DFT results

SevenNet-0 (machine-learned potential) run on SnSiO3 [P2/c] finished: conventional cell volume = 931.1 Å³, number of atoms in the cell = 60, volume per atom = 15.52 Å³
DFT-r2SCAN run on Ti26Ta3Nb3N32 [R3m] finished: unit cell volume (hexagonal axes) = 1870 Å³, number of formula units Z = 3, volume per atom = 9.740 Å³
DFT-PBEsol run on YbCu2Si2 [I4/mmm] finished: cell volume = 154.2 Å³, number of atoms in the cell = 10
r²SCAN+rVV10 run on Ba5Cl2Br8 [P4/n] finished: volume of the unit cell = 1029 Å³, number of atoms in the cell = 30